Simulation summary

| compound | symmetry | theory | electron effective mass [m0] |
|---|---|---|---|
| Cs5AtCl4 | I4/m | r2SCAN+rVV10 | 0.39 |